Within DFT-HSE06, the VSiF6(10-14) surface in R-3, No. 148 (F-terminated, with F and VSiF2 beneath, from the bulk band edges) is found to have a surface ionization energy of 6.63 eV.
the ZnCoPdO4(101) surface in Imma, No. 74 (Zn-terminated, with 3 O beneath, from the bulk band edges) was studied in DFT-r2SCAN, where its surface ionization energy equals 5.73 eV.
The (101) surface of C6H6CdN10O2S in P-1 (ending in NS over N, from the bulk band edges) was studied in r2SCAN+rVV10, where its surface ionization energy equals 6.28 eV.
Within r2SCAN+rVV10, the (110) surface of HgCd2Te2Se in Cmc21 is found to have a surface ionization energy of 5.61 eV.
The (001) surface of Sn3S4 in C2/m was studied in r2SCAN+rVV10, where its surface ionization energy equals 5.38 eV.
The (100) surface of HfW2O8 in P213 (ending in 2 O over O and W, from the bulk band edges) was studied in DFT-r2SCAN, where its surface ionization energy equals 9.37 eV.
The (10-1) surface of La2Ti4O11 in C2/c (ending in O over O and La, from the bulk band edges) was studied in DFT-r2SCAN, where its surface ionization energy equals 7.16 eV.
Within DFT-r2SCAN, a (110)-cut slab of BaPdS2 (~11 Å thick, outermost Ba replaced by Ca) is found to have an ionization potential of 4.32 eV.
Within DFT-r2SCAN, the (001) surface of CoGe in Pnma (ending in Ge over Co, from the bulk band edges) is found to have a surface ionization energy of 4.69 eV.
Within r2SCAN+rVV10, the In3GaSb4(101) surface in I-42m, No. 121 (terminated by a half layer of Sb, with In beneath, from the bulk band edges) is found to have a surface ionization energy of 4.57 eV.
the MgHgCd2S4(110) surface in I-42m, No. 121 (MgHgS2-terminated, with Cd2S2 beneath, from the bulk band edges) was studied in r2SCAN+rVV10, where its surface ionization energy equals 6.30 eV.
the Cu2InGaTe4(101) surface in I-4, No. 82 (Cu-terminated, with Te beneath, from the bulk band edges) was studied in DFT-HSE06, where its surface ionization energy equals 5.14 eV.
Within DFT-HSE06, the beta-Cu2P2O7(11-1) surface (O-terminated, with O beneath, from the bulk band edges) is found to have a surface ionization energy of 9.59 eV.
Within BEEF-vdW, the (001) surface of InMnI3 in C2/m (10.6 Å film) (remark: not the ground state) is found to have a surface ionization energy of 5.85 eV.
Within r2SCAN+rVV10, the HgIn2GeAs4(102) surface in I-42m, No. 121 is found to have a surface ionization energy of 5.01 eV.
Within DFT-r2SCAN, the Ta2O5(203) surface in Pmma, No. 51 (terminated by 2 O, with TaO2 beneath, from the bulk band edges) is found to have a surface ionization energy of 6.49 eV.
the Mo2SeS3(0001) surface in P-6m2, No. 187 (S-terminated, with Mo, S, S, Mo, S and S beneath, from the bulk band edges) was studied in DFT-HSE06, where its surface ionization energy equals 5.65 eV.
Within DFT-r2SCAN, the In3Ga2As3Sb2(010) surface in Imm2, No. 44 (4.3 Å thin film) is found to have a surface ionization energy of 4.72 eV.
Within DFT-r2SCAN, the (023) surface plane of karrooite (MgTi2O5) (O-terminated, with O and O beneath, from the bulk band edges) is found to have a surface ionization energy of 7.49 eV.
the TlScTe2(0001) surface in R-3m, No. 166 was studied in r2SCAN+rVV10, where its surface ionization energy equals 3.58 eV.
Within DFT-r2SCAN, the GaZr2(PO4)3(11-20) surface in R-3c, No. 167 (terminated by 2 O, with a half layer of O, P, a half layer of O, 2 P, 2 O and 4 O beneath, from the bulk band edges) is found to have a surface ionization energy of 10.58 eV.
Within DFT-r2SCAN, the CdZnSeS(10-12) surface in P3m1, No. 156 (terminated by a half layer of S, with Zn beneath, from the bulk band edges) is found to have a surface ionization energy of 6.63 eV.
The (001) surface of Rb3NpO4(OH)2·H2O in P21/c (ending in Rb over O, from the bulk band edges) was studied in DFT-r2SCAN, where its surface ionization energy equals 4.92 eV.
Within DFT-r2SCAN, the Ho3PON4(112) surface in I4/mcm, No. 140 (terminated by a half layer of P2O2, with N beneath, from the bulk band edges) (remark: 4f levels left out) is found to have a surface ionization energy of 4.41 eV.
Within DFT-HSE06, the (10-1) surface of AsS2 in P21 (ending in S over S and As2S2, from the bulk band edges) is found to have a surface ionization energy of 6.08 eV.
the Er(OH)2Cl(10-1) surface in P2_1/m, No. 11 (terminated by Cl (out of OCl), with Er, O (out of OCl) and H beneath, from the bulk band edges) was studied in r2SCAN+rVV10 (remark: 4f levels left out), where its surface ionization energy equals 8.89 eV.
the CsMgH3(10-11) surface in R-3m, No. 166 was studied in DFT-r2SCAN, where its surface ionization energy equals 3.70 eV.
the Ba3In(BO3)3(10-11) surface in R-3, No. 148 (terminated by a half layer of InO2, with 2 O beneath, from the bulk band edges) was studied in DFT-r2SCAN, where its surface ionization energy equals 6.23 eV.
the La4Ti5Si4O22(010) surface in C2/m, No. 12 (terminated by a half layer of Ti2O12, with La4Ti3Si4O10 beneath, from the bulk band edges) was studied in r2SCAN+U, where its surface ionization energy equals 4.08 eV.
The (010) surface of AlAsO3 in Pnma was studied in DFT-r2SCAN, where its surface ionization energy equals 5.22 eV.
Within MS1, the tetragonal perovskite CsSrCl3(100) surface (3.9 Å thin film) is found to have a surface ionization energy of 6.57 eV.
The (10-12) surface of Sr3Mg2Cu2As4 in P-3m1 (ending in half a plane of Sr over Cu, from the bulk band edges) was studied in DFT-HSE06, where its surface ionization energy equals 2.81 eV.